DFT results

[r2SCAN, of the electrons alone, at long wavelengths] CrMn2P12 (space group C2/c, monoclinic): index of refraction (n) = 4.653, birefringence magnitude = 0.182
[r2SCAN, of the electrons alone, at long wavelengths] F22In3Lu3Si (space group R-3, rhombohedral): index of refraction (n) = 1.424, birefringence magnitude = 0.000
[r2SCAN, of the electrons alone, at long wavelengths] CsF3Ge (space group R3m, rhombohedral): index of refraction (n) = 1.566, birefringence magnitude = 0.001
[r2SCAN, of the electrons alone, at long wavelengths] BaLi2S4Si (space group I-42m, tetragonal): index of refraction (n) = 2.067, birefringence magnitude = 0.017
[r2SCAN, of the electrons alone] Ag5Cl2PS4 (space group Amm2, orthorhombic): index of refraction (n) = 2.391, birefringence magnitude = 0.125
[r2SCAN, of the electrons alone, at long wavelengths] ThNCl (space group P4/nmm): index of refraction (n) = 2.335, birefringence magnitude = 0.187
[r2SCAN, of the electrons alone, at long wavelengths] BiCs2F6Tl (space group Fm-3m, cubic): index of refraction (n) = 1.660, birefringence magnitude = 0.000
[r2SCAN, of the electrons alone, at long wavelengths] NaSbF6 (space group P312): index of refraction (n) = 1.377, birefringence magnitude = 0.003
[r2SCAN, of the electrons alone, at long wavelengths] K2NiP2 (space group Cmcm, orthorhombic): index of refraction (n) = 2.696, birefringence magnitude = 0.914
[r2SCAN, of the electrons alone, at long wavelengths] KN6Na (space group P4/nbm, tetragonal): index of refraction (n) = 1.608, birefringence magnitude = 0.253
[r2SCAN, of the electrons alone, at long wavelengths] O13P2Si4 (space group P-1, triclinic): index of refraction (n) = 1.502, birefringence magnitude = 0.036
[r2SCAN, of the electrons alone, at long wavelengths] B2Lu2O7Sr (space group Pnma, orthorhombic): index of refraction (n) = 1.743, birefringence magnitude = 0.022
[r2SCAN, of the electrons alone, at long wavelengths] Br3Li5O (space group Immm, orthorhombic): index of refraction (n) = 1.788, birefringence magnitude = 0.020
[r2SCAN, of the electrons alone, at long wavelengths] NbBO4 (space group I41/amd): index of refraction (n) = 2.338, birefringence magnitude = 0.013
[r2SCAN, of the electrons alone, at long wavelengths] LiBF4 (lithium tetrafluoroborate) (space group Cmcm, orthorhombic): index of refraction (n) = 1.348, birefringence magnitude = 0.005
[r2SCAN, of the electrons alone, at long wavelengths] BiPO4 (bismuth phosphate) (space group I4_1/amd, tetragonal): index of refraction (n) = 1.983, birefringence magnitude = 0.135
[r2SCAN, of the electrons alone, at long wavelengths] Sr2GaTaO6 (strontium gallium tantalate) (space group I4/m, tetragonal): index of refraction (n) = 2.042, birefringence magnitude = 0.009
[r2SCAN, of the electrons alone, at long wavelengths] monoclinic lanthanum borate: index of refraction (n) = 1.867, birefringence magnitude = 0.149; vs experimental value: LaBO3 (Pnma): refractive index 1.8 (at 589 nm, least principal value)
[r2SCAN, of the electrons alone, at long wavelengths] F6Mg2NaRb (space group Cmcm, orthorhombic): index of refraction (n) = 1.419, birefringence magnitude = 0.002
[r2SCAN, of the electrons alone, at long wavelengths] Nb2ORb2Se5 (space group P2_1, monoclinic): index of refraction (n) = 2.394, birefringence magnitude = 0.698
[r2SCAN, of the electrons alone, at long wavelengths] CaAl2O4 (monocalcium aluminate) (space group C2, monoclinic): index of refraction (n) = 1.666, birefringence magnitude = 0.029; vs experimental value: CaAl2O4 (P21/c): refractive index 1.643 (at 589 nm), size of the birefringence 0.02 (single crystal, at 589 nm)
[r2SCAN, of the electrons alone, at long wavelengths] B2Be2O7Th (space group Pnma, orthorhombic): index of refraction (n) = 1.959, birefringence magnitude = 0.049
[r2SCAN, of the electrons alone, at long wavelengths] Br2O4Zn (space group I-42d, tetragonal): index of refraction (n) = 1.883, birefringence magnitude = 0.274
[r2SCAN, of the electrons alone, at long wavelengths] NaBiO3 (sodium bismuthate) (space group Fd-3m, cubic): index of refraction (n) = 2.148, birefringence magnitude = 0.000